Calculated properties

rhombohedral Li₂Cd(CO₃)₂ [R-3]; r²SCAN+rVV10; hole mass (in the ab plane) 2.3 m_e; hole mass (along c) 5.2 m_e
monoclinic strontium acetylide [C2/m]; r2SCAN; hole mass (at 4° from the normal to the ab plane) 4.4 m_e; hole mass (at 4° from a) 6.4 m_e; hole mass (along b) 11 m_e
tetragonal Tl₂PdF₅ [P4/mmm]; r2SCAN; hole mass (along c) 0.18 m_e
SrO3 [Aea2]; r2SCAN; hole mass (along b) 2.0 m_e; hole mass (along c) 2.3 m_e; hole mass (along a) 2.5 m_e